Computed values

According to r²SCAN+U, Cu3MgCo4O12 [Im-3] has an electric field gradient Vzz at Cu of -12.3 ×10²¹ V/m², a Cu quadrupolar asymmetry parameter ηQ of 0.28, an absolute value of eQV_zz/h at the copper nucleus of 65.2 MHz, a highest ν_NQR(Cu) of 33.0 MHz, an electric field gradient Vzz at Mg of 0.06 ×10²¹ V/m² and a Mg quadrupolar asymmetry parameter ηQ of 0.10.
At the r2SCAN meta-GGA level, LaBi₂O₄Se [P4/mmm] shows an electric field gradient Vzz at Se of -31.8 ×10²¹ V/m² and a Se quadrupolar asymmetry parameter ηQ of 0.00.